Calculations on cubic SnK$_2$Br$_6$ with r2SCAN meta-GGA yield a net magnetization of 0.00 μ_B/atom. Calculations on Au$_2$Pd$_3$Ni$_2$O$_8$ (P$\bar{1}$) with r2SCAN+U (remark: the magnetic order is undecided) yield a net magnetization of 0.13 μ_B/atom. With r2SCAN+U, we obtain for PbFeO3 (R3) a net magnetization of 0.00 μ_B/atom. Calculations on Nb$_3$Ta (Fm$\bar{3}$m) with r2SCAN meta-GGA yield a net magnetization of 0.00 μ_B/atom.